Simulation summary

When a film of TiSi on Si(110), with interfacial Pt is calculated with r²SCAN, the interface energy is 0.86 J/m². We ran anisotropic Eliashberg theory in r2SCAN on Al5Sr2Li5 (P-6m2) (spin-orbit: if heavy) and found that its anisotropic Migdal–Eliashberg critical temperature Tc (r²SCAN, SOC-corrected where applicable) is 0.0 K. When Li2HgNiF6 (P21/c) is calculated with HSE, the calculated band gap is 3.75 eV. When Ga2Pd4CrSc (P4/mmm) is calculated with r²SCAN, the cell volume per atom is 15.1 Å³/atom.